We ran r²SCAN on tetragonal Ti3Ge [I-4, #82] and found that its magnetic moment is 0.00 μ_B/atom.
When orthorhombic VCrNiPt [Pmmm, #47] is calculated with r²SCAN, the magnetisation μ0M is 0.33 T and the spin polarization P at the Fermi energy is 3 %.
When tetragonal RbCaBrCl2 [P4mm, #99] is calculated with r2SCAN+rVV10, the B0 is 24 GPa.
We ran r²SCAN on monoclinic Li2ZnGeS4 [Pc, #7] and found that its F_vib(50 K) is 47 meV atom⁻¹, its F_vib(100 K) is 44 meV atom⁻¹, its F_vib(200 K) is 31 meV atom⁻¹, its F_vib(600 K) is -100 meV atom⁻¹ and its F_vib(1000 K) is -302 meV atom⁻¹.